First-principles data

1. Fe5Co4Al in R3m: DFT-r2SCAN volume of the unit cell (hexagonal axes) 341.7 Å³, number of formula units Z 3